{"compound": "La3V2N6", "space_group": "I4/mmm", "method": "GGA-PBEsol", "unit cell volume (22 atoms) [Å³]": 296.1, "volume per atom [Å³]": 13.46}